Calculated properties

r²SCAN gives Ag3PdF7 (space group Cm) a minimum palladium–fluorine bond distance d_min of 1.93 Å and a minimum silver–fluorine bond distance d_min of 2.21 Å.

Boltzmann equation in PET-MAD, on a structure that the potential relaxed and DFT didn't gives Rb6Cd3V4S16 (space group I-43d) (temperature: 300) a mean phonon thermal conductivity κ_ph at 300 K from the Peierls-Boltzmann equation with a learned interatomic potential of 0.39 W/m-K, a MLIP-BTE lattice thermal conductivity κ_L in the best-conducting direction at 300 K of 0.39 W/m-K, a lowest directional lattice thermal conductivity at 300 K from the Boltzmann transport equation with a machine-learning interatomic potential of 0.39 W/m-K, a ratio of largest to smallest principal lattice thermal conductivity at 300 K from the phonon Boltzmann equation with a machine-learnt potential of 1.00, an isotropic average of κ_l at 300 K in the absence of isotopic disorder (MLFF-based Boltzmann transport calculation) of 0.40 W/m-K and an average fractional linewidth Γ/ω at T = 300 K from the phonon BTE with an ML potential of 6.12 %.